First-principles data

orthorhombic CaRhGe<sub>3</sub> [Cmmm, no. 65] by r²SCAN → d<sub>NN</sub>(Rh–Ge) 2.39 Å, shortest Ge–Ge distance 2.45 Å, d<sub>NN</sub>(Ca–Ge) 3.18 Å